{"formula": "ZnIn2SeS3", "sg": "P2/m", "case": "(001) surface, ending in Se over S, from the bulk band edges", "xc": "HSE06", "surface EA [eV]": 4.76}
{"formula": "PrZnSbO", "sg": "P4/nmm, tetragonal", "case": "(0 0 1) face, terminated by a half-occupied layer of Zn over Sb, from the bulk band edges", "xc": "r2SCAN", "remark": "4f levels left out", "surface EA [eV]": 4.31}
{"formula": "ScCrN2", "sg": "R-3m, rhombohedral", "case": "(10-11) face, terminated by a half-occupied layer of Sc over N, from the bulk band edges", "xc": "r2SCAN", "surface EA [eV]": 0.75}
{"formula": "Zn2TeSe", "sg": "Cm, monoclinic", "case": "(3 0 -1) face, terminated by Zn3Te2Se2 over Zn, from the bulk band edges", "xc": "HSE06", "surface EA [eV]": 3.66}
{"formula": "rhombohedral Bi2Te3", "sg": "R-3m", "case": "(01-111) surface, ending in Te (out of BiTe) over Bi (out of BiTe) and Te, from the bulk band edges", "xc": "r2SCAN+rVV10", "surface EA [eV]": 4.31, "measured": "Bi2Te3 (R-3m): surface electron affinity 5.2 eV"}
{"formula": "Ag2InGaS4", "sg": "I-4, tetragonal", "case": "(1 0 1) face, terminated by S over In, from the bulk band edges", "xc": "r2SCAN", "surface EA [eV]": 4.86}
{"formula": "MnAlSi", "sg": "I4mm", "case": "(101) surface, ending in Si over Mn, from the bulk band edges", "xc": "HSE06", "surface EA [eV]": 3.25}
{"formula": "rutile GeO2", "sg": "P4_2/mnm, tetragonal", "case": "(1 0 0) face, 8.9 Å film", "xc": "HSE06@PBE", "surface EA [eV]": 5.75}